First-principles data

Within r²SCAN+rVV10, rocksalt rubidium iodide [Fm-3m] is found to have a conventional cell volume of 389.4 Å³ and a number of atoms in the cell of 8.
Within PBEsol, NbCu2Ir [P4/mmm] is found to have a cell volume (Z = 1) of 54.83 Å³.
K3Ag [Pm-3m] was studied in PBE, where its cell volume V (4 atoms) equals 193.7 Å³ and its volume per atom equals 48.43 Å³.
Ca2In2O5 [Ima2] was studied in PBE, where its volume of the unit cell (36 atoms) equals 528.3 Å³.
RbLuS2 [P6_3/mmc] was studied in SCAN, where its volume of the unit cell equals 206.0 Å³, its number of atoms in the cell equals 8 and its volume per atom equals 25.75 Å³.
Mg2InSbN4 [Pmn2_1] was studied in SevenNet-l3i5+D3(BJ) (machine-learned potential), where its unit cell volume (Z = 2) equals 223.1 Å³ and its volume per atom equals 13.94 Å³.
Within r²SCAN, Nd3Ni2Al5 [P4/mbm] is found to have a cell volume (20 atoms) of 400.8 Å³.
Within HSE06, PdCu2Zn2 [R-3m] is found to have a volume of the unit cell (hexagonal axes) of 201.1 Å³, a number of atoms in the cell of 15 and a volume per atom of 13.41 Å³.
Within HSE06, lutetium orthotantalate [P2/c] is found to have a conventional cell volume (Z = 2) of 148.3 Å³.
Within HSE06, Pb6STe5 [P-3m1] is found to have a unit-cell volume (12 atoms) of 397.6 Å³ and a volume per atom of 33.14 Å³.
Within HSE06, Fe3Ni5 [Cmmm] is found to have a cell volume V (16 atoms) of 182.8 Å³.
Within PBEsol, AuCd-type NbPt is found to have a unit cell volume (Z = 2) of 63.48 Å³ and a volume per atom of 15.87 Å³.
Within PBEsol, Mn4RhAu3 [I4/mmm] (remark: not the ground state) is found to have a volume of the conventional unit cell of 241.0 Å³ and a number of atoms in the cell of 16.
Within r²SCAN+D4, Sb2Se2Te [R-3m] is found to have a volume of the conventional unit cell (hexagonal axes, Z = 3) of 435.0 Å³.
Within WC, Ga2AlPAs2 [P3m1] is found to have a unit cell volume of 134.0 Å³ and a number of atoms in the cell of 6.
Within PBEsol, LaAgAs [P6_3/mmc] is found to have a unit cell volume (Z = 2) of 137.6 Å³ and a volume per atom of 22.94 Å³.
Zn4FeGaO7 [P3m1] was studied in r²SCAN+U, where its cell volume V (Z = 1) equals 146.8 Å³ and its volume per atom equals 11.29 Å³.
Within r²SCAN+rVV10, In3Al3SiS8 [C2] is found to have a cell volume V (Z = 2) of 716.1 Å³.
Within PBEsol, Au2Cu3NiIn2 [Amm2] is found to have a unit cell volume of 239.7 Å³, a number of atoms in the cell of 16 and a volume per atom of 14.98 Å³.
Within Tersoff (force field), GeSi3 [R3m] is found to have a unit cell volume (hexagonal axes) of 247.7 Å³ and a number of formula units Z of 3.
Within PBE, TaNb6N7 [R-3m] is found to have a unit cell volume (hexagonal axes, 42 atoms) of 453.9 Å³.
Within MACE-MPA-0 (machine-learned potential), elemental gallium [Pa-3] is found to have a unit-cell volume (8 atoms) of 154.7 Å³.
CsNaIn2Br4 [P2/m] was studied in r²SCAN, where its volume of the conventional unit cell (8 atoms) equals 301.6 Å³.
Ta2SiC [P6_3/mmc] was studied in HSE06, where its cell volume V equals 109.1 Å³ and its number of formula units Z equals 2.